Computed values

PaNpO4 (space group R-3m) / DFT-r2SCAN / E_coh: 7.55 eV atom⁻¹ / ρ: 10.75 g/cc / formation energy per atom including spin-orbit coupling: -3.830 eV atom⁻¹
Sr8AuIn2 (space group C2/m) / DFT-r2SCAN / E_coh: 2.43 eV atom⁻¹ / ρ: 4.28 g/cc